Within r²SCAN, intermetallic HfZr2Ir2In3 (Amm2, #38) is found to have a rigidity modulus of 61.5 GPa, an elastic modulus (E) of 161 GPa, a Poisson's ratio ν of 0.31, a theoretical density of 11.3 g/cm^3, a bulk modulus B of 137 GPa and a universal anisotropy index A^U of 0.42. C2GeSi2Sn (P3m1, #156) was studied in r²SCAN, where its a-axis length equals 3.503 angstrom, its length of lattice vector c equals 8.790 angstrom, its theoretical density equals 4.827 g/cm^3 and its avg. NN distance rNN equals 2.060 angstrom. K2O8V3 fresnoite was studied in r2SCAN+U, where its maximum phonon frequency equals 1051 cm⁻¹, its ωLO,max at Γ equals 1045 cm⁻¹, its mean vibrational frequency equals 366 cm⁻¹, its TD derived from the average phonon frequency equals 702 K, its widest phononic band gap equals 201 cm⁻¹ and its vibrational energy at 0 K equals 68.1 meV/atom. Be4CdSSe4 (I-4m2, #119) was studied in PET-OMat-S (machine-learned potential), where its cell volume per atom equals 18.8 Å^3/atom. Within r2SCAN+rVV10, P4SiSr4 (P42/nmc, #137) is found to have an energy above the hull (EAH) of 34 meV/atom, a cohesive energy per atom of 4.17 eV per atom and a theoretical density of 3.49 g/cm^3. CsHg2Br (cesium mercury bromide) (P21/m, #11) was studied in r2SCAN+rVV10, where its energy above the hull (EAH) equals 153 meV/atom, its cohesive energy per atom equals 1.81 eV per atom, its theoretical density equals 6.85 g/cm^3 and its formation energy with SOC equals -0.845 eV per atom. intermetallic WMnNi2 (I4/mmm, #139) was studied in r²SCAN, where its stiffness matrix element C11 equals 275 GPa, its stiffness matrix element C12 equals 193 GPa, its stiffness matrix element C13 equals 169 GPa, its stiffness matrix element C33 equals 376 GPa, its stiffness matrix element C44 equals 154 GPa and its stiffness matrix element C66 equals 156 GPa. ScMoV4 (F-43m) was studied in HSE12, where its lowest zone-centre optic mode frequency (negative when imaginary) equals -257.4 cm⁻¹. Within r2SCAN+rVV10, NpOI (P4/nmm) is found to have a CBM effective mass of 9.00 m_0. MnZn2WO6 (manganese zinc tungsten oxide) (P1, #1) (++− spin pattern) was studied in PBEsol+U, where its total magnetic moment per atom equals 0.17 μ_B/atom. Within r2SCAN+rVV10, KBa2USe5 (potassium barium uranium selenide) (Immm, #71) is found to have a maximum sphere-projected spin moment of 1.28 Bohr magnetons. Pt3CuAl2 (P3m1) (on the lattice of Ag3CuAl2) was studied in PBEsol (remark: without LO-TO splitting), where its top zone-centre optical mode equals 304 cm⁻¹. RaAl4S7 (radium aluminum sulfide) (Pmn21, #31) (600 K) was studied in r²SCAN, where its median mean free path of heat-carrying phonons equals 1.7 nm, its median vg of heat-carrying phonons equals 1.7 km s⁻¹ and its median phonon lifetime (heat-carrying modes) equals 1.2 ps. Ba2GaSbAs (P21/m) was studied in r2SCAN+rVV10, where its bulk modulus equals 28 GPa. Pb2CrF7 (P21/c) was studied in r2SCAN+U, where its Nv at room temperature equals 1.4e+20 per cm³, its VB1–VB2 splitting in the spin channel of the VBM equals 0.00 eV and its depth of the opposite-spin valence-band top below the VBM equals 1.02 eV. Ba2CaO14Si4V2 (P1, #1) was studied in r2SCAN+U, where its energy above the hull (EAH) equals 96 meV/atom and its theoretical density equals 3.95 g/cm^3. Rb2CoFeS4 (rubidium cobalt iron sulfide) (Fddd, #70) (300 K) was studied in r2SCAN+rVV10 (remark: These force constants put the top of the spectrum at 394 cm⁻¹, where frozen waves give 440, so the fit is doubtful), where its ω at 50% κph accumulation (100 nm grains) equals 52 cm⁻¹ and its ω at 90% κph accumulation (100 nm grains) equals 185 cm⁻¹. Within r2SCAN + SOC, intermetallic Ti5Fe4Ni (P4/mmm, #123) is found to have an orbital magnetic moment of nickel with spins along the a axis of 0.023 Bohr magnetons. Within r²SCAN, Sc4InGaC2 (P-6m2) is found to have a principal EFG component Vzz at the In site of -30.0 ×10²¹ V/m², a η of the EFG at In of 0.00, a size of the In NMR quadrupolar coupling CQ of 560 MHz, a highest pure quadrupole resonance frequency of indium of 93.4 MHz, a principal EFG component Vzz at the Ga site of -21.0 ×10²¹ V/m² and a η of the EFG at Ga of 0.00. O vacancy in Li4GeO4 (Cmcm) (site 8f at 0 0.2 0.51) was studied in r2SCAN with HSE06 band edges (remark: further charges may be stable), where its E_ZPL (electron capture, initial charge +1) equals 3.67 eV, its lattice relaxation energy for electron capture by the +1 charge state equals 1.35 eV, its mean energy of the phonons coupled to electron capture by a center of charge +1 equals 64 meV, its lower bound to the Huang-Rhys S factor for electron capture at a centre in charge state +1 equals 21.1, its classical barrier for nonradiative electron capture in the +1 charge state equals 0.99 eV and its peak photon energy emitted if electron capture by the +1 charge state is radiative equals 2.32 eV. Within r²SCAN, Au on InGaP2(110) is found to have an energy per unit interface area of 0.480 J m⁻². Within an optimally tuned hybrid (PBE-based, with a spin-orbit correction), ZrMo8O26 (P-1) is found to have a theoretical Eg^dir − Eg (optimally tuned hybrid) of 0.00 eV. Br4Cs2I2Te (I4/mmm, #139) was studied in PBEsol, where its harmonic mean of the directional hole effective masses equals 1.087 m_0, its modulus of rigidity (Hill average) equals 5.95 GPa, its VRH-averaged elastic modulus E equals 15.19 GPa, its Poisson's ratio (Voigt–Reuss–Hill average) equals 0.277 and its polycrystalline longitudinal sound velocity equals 2.039 km s⁻¹. Within HSE06 + SOC, electrons in elpasolite-type AlF6H8N2Na is found to have a largest ratio of power factor to scattering time at room temperature of 3.1 ×10¹⁰ W/(m K² s), a largest ratio of power factor to scattering time at 600 K of 8.6 ×10¹⁰ W/(m K² s) and a largest ratio of power factor to scattering time at 900 K of 16 ×10¹⁰ W/(m K² s).